crystal & symmetry & functional & lowest zone-center optical phonon frequency (negative if imaginary) [1/cm] & linear CTE α$_{avg}$ (300 K) [10⁻⁶/K] & Grüneisen parameter at room temperature & C$_p$ at room temperature [J/(mol K)] & standard entropy at 298.15 K [J/(mol K)] \\
\hline
SrSi2 & P4332 & r2SCAN & 66.51 & 11.12 & 1.339 & 68.49 & 90.00 \\